Crystal  Space group  Theory  Magnetization due to electron spin [T]
Sc6Mn2Ag  Immm  r²SCAN + spin-orbit coupling  0.20
Rb3CrF6  Fm-3m  r²SCAN + spin-orbit coupling  0.19
Mn2CoB2  P4/mbm  r²SCAN + spin-orbit coupling  1.78
V5Fe4Ru  P4/mmm  r²SCAN + spin-orbit coupling  0.25
CoNi9Pt2  P4/mmm  r²SCAN + spin-orbit coupling  0.82
Mn2FeCo  F-43m  r²SCAN + spin-orbit coupling  0.99
Fe2RhPd  P4/mmm  r²SCAN + spin-orbit coupling  1.69
Zr6MnFe  Amm2  r²SCAN + spin-orbit coupling  0.24
V2Ni3Rh4  C2/m  r²SCAN + spin-orbit coupling  0.14
LaNi12  I4/mmm  r²SCAN + spin-orbit coupling  0.52
MnPd15Sn4  P4/mmm  r²SCAN + spin-orbit coupling  0.18
Hf3Co2Ir  P4/mmm  r²SCAN + spin-orbit coupling  0.30